First-principles data

Formula  Symmetry  Method  Result
Cu4PtNb  F-43m  r²SCAN  density of states at the Fermi level 0.65 per eV per atom
NaScVF6  P42nm  HSE  largest unsigned sphere-projected magnetic moment among vanadium sites 2.29 Bohr magnetons